First-principles data

[r2SCAN+rVV10 and r2SCAN] Mg4CdTe5 in P3m1: highest electromechanical coupling k² in the thickness-shear mode = 2.2 %, largest effective transverse piezoelectric coefficient of a clamped film = 0.23 C m⁻², maximum piezoelectric energy-harvesting figure of merit (FOM) = 0.7 GPa
[r2SCAN] MgCu₂SiS₄ in I4̄2m: highest electromechanical coupling k² in the thickness-shear mode = 1.8 %, largest effective transverse piezoelectric coefficient of a clamped film = 0.31 C m⁻², maximum piezoelectric energy-harvesting figure of merit (FOM) = 1.3 GPa
[r2SCAN] ZnSiAsP in I2₁2₁2₁: highest electromechanical coupling k² in the thickness-shear mode = 0.1 %, largest effective transverse piezoelectric coefficient of a clamped film = 0.12 C m⁻², maximum piezoelectric energy-harvesting figure of merit (FOM) = 0.1 GPa
[r2SCAN] RbBe₂B₃O₇ in Pmn2₁: highest electromechanical coupling k² in the thickness-shear mode = 1.2 %, largest effective transverse piezoelectric coefficient of a clamped film = 0.35 C m⁻², maximum piezoelectric energy-harvesting figure of merit (FOM) = 2.7 GPa
[r2SCAN] Cu6NbVSe8 in P-42m: highest electromechanical coupling k² in the thickness-shear mode = 1.1 %, largest effective transverse piezoelectric coefficient of a clamped film = 0.15 C m⁻², maximum piezoelectric energy-harvesting figure of merit (FOM) = 0.33 GPa
[r2SCAN] HfO₂ (hafnium dioxide) in Pca2₁: highest electromechanical coupling k² in the thickness-shear mode = 1.9 %, largest effective transverse piezoelectric coefficient of a clamped film = 1.47 C m⁻², maximum piezoelectric energy-harvesting figure of merit (FOM) = 10.9 GPa